Simulation summary

r2SCAN meta-GGA gives Pt4NiV3 (space group Pmmm) a nearest neighbours (V–Pt) of 2.68 Å and a nearest neighbours (Ni–Pt) of 2.70 Å.

r2SCAN meta-GGA predicts that In2Ba3O6 (space group Pmc2_1) has a shear modulus of 36 GPa and a Young's modulus of 96 GPa.